Within r²SCAN, Zr2PdCu3In2 in P-4m2 is found to have an ε2 at 0.5 eV excluding the intraband (Drude) term of 34, an ε2 at 0.75 eV excluding the intraband (Drude) term of 24, an ε2 at 1 eV excluding the intraband (Drude) term of 21, an ε2 at 1.25 eV excluding the intraband (Drude) term of 21, an ε2 at 1.5 eV excluding the intraband (Drude) term of 20 and an ε2 at 2 eV excluding the intraband (Drude) term of 14.